DFT results

- RbMg4Bi3 (space group P4/mmm, no. 123): PET-OMAD-S+D3(BJ) (machine-learned potential) unit cell volume (8 atoms) 237.6 Å³
- simple cubic Bi (space group Pm-3m): SCAN unit cell volume (1 atom) 33.77 Å³, volume per atom 33.77 Å³
- Cs4Al3F13 (space group P4/mmm, no. 123): r²SCAN unit cell volume (20 atoms) 318.8 Å³
- Al4TeSeS2 (space group P3m1, no. 156): LDA unit cell volume 188.9 Å³, number of formula units Z 1
- RbTl2LaSeS2 (space group P21/m): r²SCAN+rVV10 unit cell volume (Z = 2) 463.7 Å³, volume per atom 33.12 Å³
- Mg4CdZnS6 (space group P2/m, no. 10): r²SCAN+D4 unit cell volume (12 atoms) 212.1 Å³, volume per atom 17.67 Å³
- Ca2Mg3Cu (space group P63/mmc, no. 194): r²SCAN unit cell volume (Z = 2) 299.6 Å³
- ilmenite-type LiAsO3 (space group R-3): r²SCAN+D4 unit cell volume (hexagonal axes) 279.8 Å³, number of atoms in the cell 30
- CuH2OCl (space group Pmma): GGA-PBEsol unit cell volume (Z = 2) 110.6 Å³, volume per atom 11.06 Å³
- NbMo2 (space group Cmcm, no. 63): SevenNet-l3i5 (machine-learned potential) unit cell volume (Z = 4) 199.2 Å³
- SrCa3Mg4 (space group P4/mmm, no. 123): r²SCAN unit cell volume 262.0 Å³, number of formula units Z 1
- Zn6TeSO4 (space group Cm, no. 8): GGA-PBE unit cell volume (24 atoms) 373.3 Å³
- Cs2PdP2 (space group Cmcm): r²SCAN+rVV10 unit cell volume 622.4 Å³, number of formula units Z 4
- BaPd2PSb (space group P4mm): PET-OMat-S (machine-learned potential) (remark: doubtful: it relaxed to a cell whose proportions differ from the given one's by over 8%) unit cell volume 119.4 Å³, number of formula units Z 1
- Fe6Pt4NiPd (space group I4/mmm): r²SCAN unit cell volume (24 atoms) 323.4 Å³
- Ba3Co2O6 (space group I4/mmm, no. 139): r²SCAN+U unit cell volume 342.8 Å³, number of formula units Z 2
- Be2ZnCdTe4 (space group Pc, no. 7): HSE unit cell volume 427.4 Å³, number of formula units Z 2
- TaMnGa2Al4 (space group P4/mmm, no. 123): r²SCAN unit cell volume 119.6 Å³, number of formula units Z 1
- CdSnO3 (space group R3c): PBEsol+D3 unit cell volume (hexagonal axes, 30 atoms) 377.6 Å³, volume per atom 12.59 Å³
- BaPdNiGa (space group R3m, no. 160): r²SCAN+rVV10 unit cell volume (hexagonal axes, Z = 3) 263.7 Å³
- Ta3VO8 (space group Cmmm, no. 65): PET-OMat-S (machine-learned potential) unit cell volume (24 atoms) 287.7 Å³
- Cd2SeS (space group Pmc21, no. 26): HSE unit cell volume 217.9 Å³, number of formula units Z 2, volume per atom 27.24 Å³
- Ge6S5Se (space group P-3m1): GGA-PBEsol unit cell volume (Z = 1) 232.9 Å³
- Ni6PtO8 (space group Fm-3m, no. 225): r²SCAN+U unit cell volume (60 atoms) 597.0 Å³
- Rb4BaCaAg2 (space group P3m1): r²SCAN+rVV10 unit cell volume 482.2 Å³, number of formula units Z 1
- Ti4N3 (space group I4/mmm, no. 139): LDA unit cell volume 145.3 Å³, number of formula units Z 2
- fluorite-type CoSi2: r²SCAN+rVV10 unit cell volume (Z = 4) 149.4 Å³
- Ca3Al2Si2 (space group Immm, no. 71): r²SCAN unit cell volume 342.7 Å³, number of formula units Z 2
- SnGeO2S2 (space group Cmmm, no. 65): revPBE+D3(BJ) unit cell volume 186.1 Å³, number of formula units Z 2
- Nd2Co15Ga2 (space group R-3m, no. 166): GGA-PBE unit cell volume (hexagonal axes, 57 atoms) 758.1 Å³
- Mg2GeSiAs4 (space group I-4): LAK unit cell volume 396.4 Å³, number of formula units Z 2
- La2O2(SO4) (space group C2/c, no. 15): vdW-DF2 unit cell volume (Z = 4) 527.8 Å³, volume per atom 14.66 Å³